Calculated properties

- Ga₁₁RhSr (space group #12): DFT-r2SCAN DOS at the Fermi level 0.33 per eV per atom
- Mg₅CaSr₆ (space group #65): DFT-r2SCAN DOS at the Fermi level 1.03 per eV per atom
- Mo₃WVTi (space group #11): DFT-r2SCAN DOS at the Fermi level 0.66 per eV per atom
- InPt₆Mg₅ (space group #71): DFT-r2SCAN DOS at the Fermi level 0.19 per eV per atom
- AuNiO₂ (space group #166): r2SCAN+U DOS at the Fermi level 0.55 per eV per atom
- Pd₁₂BaB₆ (space group #166): DFT-r2SCAN DOS at the Fermi level 0.34 per eV per atom
- Co₄CaGe₆ (space group #121): DFT-r2SCAN DOS at the Fermi level 0.33 per eV per atom
- Os₂Nb₂La (space group #139): DFT-r2SCAN DOS at the Fermi level 0.62 per eV per atom
- AgMgCaGe₂ (space group #119): DFT-r2SCAN DOS at the Fermi level 0.19 per eV per atom
- InBaSb (space group #62): r2SCAN+rVV10 DOS at the Fermi level 0.081 per eV per atom
- In3Al (space group P4/mmm): DFT-r2SCAN DOS at the Fermi level 0.42 per eV per atom
- TaSc₅C₄ (space group #12): DFT-r2SCAN DOS at the Fermi level 0.31 per eV per atom